DFT results

Within r²SCAN, HfGe₂ (#180) is found to have a mean Bader basin volume V_Bader of Hf of 14.4 Å3 and a mean Bader basin volume V_Bader of Ge of 19.2 Å3.

TlYSeS (P63mc) was studied in r²SCAN+rVV10 shifted to the HSE06 gap, where its calculated absorption threshold measured from the band-gap energy equals 1.33 eV, its optical absorption edge at 10 μm⁻¹ (direct transitions only) equals 3.59 eV, its direct-transition absorption coefficient α(589 nm) equals 0.00 per μm and its ideal solar cell efficiency for a 0.5 μm thick absorber with direct absorption only equals 1.5 %.

Within HSE06, Fr₂KAmF₆ (#225) is found to have a calculated minimum direct band gap of 3.72 eV.

Within r²SCAN+rVV10, SrAgBiTe₃ (#11) is found to have an effective electron mass in the b direction of 0.12 m_e, an effective mass m_n* for electrons 3° away from the a axis of 0.38 m_e and an electron effective mass in a direction tilted 3 degrees from the perpendicular to the ab plane of 4.7 m_e.

Within MS2, SrBaSeTe (R3m) is found to have an electron band mass of 0.39 m_e.

Ti₄GaSnN₂ (#187) was studied in r²SCAN, where its bulk elastic modulus equals 165 GPa.

A random mixed crystal of In₂.₅Ga₄.₅Te₁₀ (#155) was studied in HSE06, where its calculated band-gap energy (incl. SOC) equals 1.60 eV, its calculated minimum direct band gap equals 1.69 eV and its calculated bowing constant of the band gap equals -0.01 eV.

Tl₂BaFe₃F₁₂ (#12) was studied in r²SCAN+U, where its energy above the ground-state hull equals 8 meV per atom, its mass per unit volume equals 5.39 g/cm^3 and its heat of formation with spin-orbit effects included equals -2.736 eV/atom.

Nitrogen on the sulfur site in AgZn₃GaS₅ (#1) (Wyckoff position 1a (0.14, 0.52, 0.61)) was studied in r²SCAN with HSE06 band edges (remark: further charges may be stable), where its zero-phonon energy for electron capture at a centre of charge 0 equals 2.48 eV, its lattice reorganization energy λ (e⁻ capture, initial q = 0) equals 0.23 eV, its average phonon energy ⟨ħω⟩ for electron trapping at a defect of charge 0 equals 32 meV, its lower bound on the electron–phonon coupling strength (Huang–Rhys S) for electron capture at defect charge 0 equals 7.1, its classical barrier height E_b for radiationless electron capture at defect charge 0 equals 5.63 eV and its emission peak energy for radiative electron capture in charge state 0 equals 2.25 eV.

A sulfur vacancy defect in Hf₂TeS₆ (#12) (4i site, fractional coordinates 0.49, 0, 0.74, growth regime where this defect forms most readily) was studied in r²SCAN+rVV10 with HSE06 band edges, where its formation energy (charge +2, Fermi level at VBM) equals 0.05 eV, its formation energy (charge +1, Fermi level at VBM) equals 0.78 eV, its formation energy (charge 0, Fermi level at VBM) equals 1.30 eV, its formation energy (charge -1, Fermi level at VBM) equals 2.64 eV and its formation energy (charge -2, Fermi level at VBM) equals 4.04 eV.

Within r²SCAN, Sr2Ca3Mg (Cmmm) is found to have an avg. Bader charge (Sr) of 0.76 e, an avg. Bader charge (Ca) of 0.30 e and an avg. Bader charge (Mg) of -2.42 e.

YSc₂ZrO (#123) was studied in r²SCAN, where its 400–700 nm absorption cross section per volume of a sphere in water in the small-particle limit equals 20 μm²/μm³ and its 700–1350 nm absorption cross section per volume of a sphere in water in the small-particle limit equals 6.6 μm²/μm³.